compound	symmetry	case	method	surface ionization potential (IP) [eV]
Mg$_{2}$SiO$_{4}$ (magnesium orthosilicate)	P$\bar{3}$m1	(0001) slab, outermost layer half a layer of Mg, subsurface O, from the bulk band edges	DFT-r2SCAN	4.5
Mg(NO$_{3}$)$_{2}$ (magnesium nitrate)	Pa$\bar{3}$	(1 0 0) slab, outermost layer half a layer of Mg, subsurface O, from the bulk band edges	DFT-r2SCAN	8.4
SrZnSb2	I4/mmm	(100) surface, 8.7 Å film	HISS	4.0
HP-Bi2O3	P31c	(10-10) surface	DFT-r2SCAN	5.6